First-principles data

r²SCAN with HSE06 band edges gives a native oxygen interstitial in ilmenite zinc metastannate a full width at half maximum of the emission band at 300 K for electron capture at charge +1 of 0.71 eV.

r²SCAN with HSE06 band edges gives P vacancy in hexagonal Li3P (space group P63/mmc) (remark: further charges may be stable) a full width at half maximum of the emission band at 300 K for electron capture at charge +2 of 0.34 eV.

r²SCAN with HSE06 band edges predicts that iron incorporated on the strontium sublattice in cubic strontium titanate (space group #221) (remark: The perfect crystal gains by a distortion that a defect or a carrier set off in another calculation, so it is probably unstable at 0 K, and these numbers are for the undistorted form) has a full width at half maximum of the emission band at 300 K for electron capture at charge +2 of 0.70 eV.

r²SCAN+rVV10 with HSE06 band edges predicts that bromine incorporated on the sulfur sublattice in ThBa3Se5S2 (space group #44) has a full width at half maximum of the emission band at 300 K for electron capture at charge 0 of 0.42 eV.

r²SCAN with HSE06 band edges gives silicon incorporated on the boron sublattice in Na3BP2 (space group #14) a PL band width W(300 K) for hole capture by the -1 state of 0.46 eV.

r²SCAN with HSE06 band edges gives vanadium incorporated on the bismuth sublattice in rhombohedral silver bismuth selenide a PL band width W(300 K) for hole capture by the -1 state of 0.21 eV.

r²SCAN with HSE06 band edges predicts that Ga on Sr's site in SrGaTaO5 (space group C2/c) has a PL band width W(300 K) for hole capture by the -1 state of 0.75 eV.

DD-RSH-CAM predicts that copper incorporated on the carbon sublattice in 4H-silicon carbide (space group #186) (at (0, 0, 0.19), Wyckoff 2a) (remark: further charges may be stable) has a full width at half maximum of the emission band at 300 K for electron capture at charge +2 of 0.46 eV.

r²SCAN with HSE06 band edges gives Ni on Cd's site in Cd3BeS4 (space group I-42m) (site 2a at 0 0 0) a PL band width W(300 K) for hole capture by the -1 state of 0.33 eV.

HSE06 gives O vacancy in YScO3 (space group Ibca) (site 16f at 0.12 0.11 0.16) (remark: further charges may be stable) a PL band width W(300 K) for hole capture by the +1 state of 0.65 eV.

r²SCAN with HSE06 band edges gives magnesium incorporated on the gallium sublattice in Ga2Na8O7 (space group #14) (at (0.19, 0.72, 0.15) on a 4e lattice site) (remark: further charges may be stable) a full width at half maximum of the emission band at 300 K for electron capture at charge 0 of 0.60 eV.

r²SCAN with HSE06 band edges predicts that a vacant oxygen site in ordered inverse spinel zinc orthostannate (space group #91) (on the 8d position, fractional coordinates 0.01, 0.26, 0.76) (remark: further charges may be stable) has a PL band width W(300 K) for hole capture by the +1 state of 0.62 eV.

HSE06 gives barium incorporated on the tin sublattice in cassiterite (tin dioxide) a PL band width W(300 K) for hole capture by the -2 state of 0.49 eV.

r²SCAN with HSE06 band edges gives interstitial Co in WO3 (space group P21/c) (remark: further charges may be stable) a full width at half maximum of the emission band at 300 K for electron capture at charge +3 of 0.57 eV.

r²SCAN+rVV10 with HSE06 band edges predicts that a vacant sulfur site in 2H-tin disulfide (space group #164) (remark: further charges may be stable) has a PL band width W(300 K) for hole capture by the +1 state of 0.42 eV.

r²SCAN with HSE06 band edges predicts that carbon incorporated on the oxygen sublattice in orthorhombic arsenic pentoxide (at (0.21, 0.22, 0.25), Wyckoff 4a) (remark: further charges may be stable) has a PL band width W(300 K) for hole capture by the -2 state of 0.58 eV.

DD-RSH-CAM predicts that a silver antisite on the gallium site in 3R-silver gallium oxide has a PL band width W(300 K) for hole capture by the -1 state of 0.51 eV.

r²SCAN with HSE06 band edges gives boron incorporated on the silicon sublattice in alpha-quartz silica (space group #154) (remark: further charges may be stable) a full width at half maximum of the emission band at 300 K for electron capture at charge 0 of 0.95 eV.

r²SCAN with HSE06 band edges predicts that calcium incorporated on the samarium sublattice in samarium iodate (Sm(IO3)3) (space group #14) has a full width at half maximum of the emission band at 300 K for electron capture at charge 0 of 0.68 eV.

r²SCAN with HSE06 band edges predicts that antimony incorporated on the germanium sublattice in BeAg2GeSe4 (space group #82) has a PL band width W(300 K) for hole capture by the 0 state of 0.29 eV.

r²SCAN+rVV10 with HSE06 band edges predicts that manganese incorporated on the germanium sublattice in Tl2GeSe3 (space group #2) has a full width at half maximum of the emission band at 300 K for electron capture at charge -1 of 0.37 eV.

r²SCAN with HSE06 band edges predicts that Fe on Zr's site in ZrO2 (space group Pca21) has a PL band width W(300 K) for hole capture by the -2 state of 0.61 eV.

r²SCAN with HSE06 band edges gives N on Se's site in Mg5Se4S (space group Immm) (site 4j at 0.5 0 0.3) (remark: further charges may be stable) a full width at half maximum of the emission band at 300 K for electron capture at charge 0 of 0.58 eV.

r²SCAN+rVV10 with HSE06 band edges gives tin incorporated on the bismuth sublattice in α-Bi2O5Se (on the 4c site with fractional coordinates (0.38, 0.25, 0.47)) a full width at half maximum of the emission band at 300 K for electron capture at charge 0 of 0.66 eV.

r²SCAN with HSE06 band edges predicts that F on O's site in SrGa2Si2O8 (space group P21/c) (site 4e at 0.27 0.64 0.01) has a PL band width W(300 K) for hole capture by the -1 state of 0.96 eV.

r²SCAN with HSE06 band edges gives nitrogen incorporated on the oxygen sublattice in trirutile zinc antimonate (Wyckoff 4f, x = 0.31, y = 0.31, z = 0) a PL band width W(300 K) for hole capture by the -1 state of 0.61 eV.

r²SCAN with HSE06 band edges gives Nb on Ti's site in LiTiF5 (space group C2/c) (remark: further charges may be stable) a PL band width W(300 K) for hole capture by the 0 state of 0.79 eV.

r²SCAN with HSE06 band edges gives O on F's site in Rb2MoO2F4 (space group Ama2) (site 4b at 0.25 0.02 0.46) (remark: further charges may be stable) a full width at half maximum of the emission band at 300 K for electron capture at charge 0 of 0.82 eV.

r²SCAN with HSE06 band edges gives aluminum incorporated on the germanium sublattice in strontium germanate (SrGeO3) (space group #2) (lattice site 2i, frac. coords [0.24, 0.2, 0.86]) a full width at half maximum of the emission band at 300 K for electron capture at charge 0 of 0.73 eV.

r²SCAN with HSE06 band edges gives chlorine incorporated on the fluorine sublattice in BaPF7 (space group #2) (lattice site 2i, frac. coords [0.28, 0.59, 0.59]) (remark: further charges may be stable) a full width at half maximum of the emission band at 300 K for electron capture at charge +1 of 0.90 eV.

r²SCAN with HSE06 band edges predicts that N on O's site in Bi2SiO5 (space group Cmc21) (site 4a at 0 0.48 0.7) has a full width at half maximum of the emission band at 300 K for electron capture at charge 0 of 0.61 eV.

r²SCAN with HSE06 band edges gives Ni on Ge's site in BeGeAs2 (space group I-42d) a PL band width W(300 K) for hole capture by the -2 state of 0.20 eV.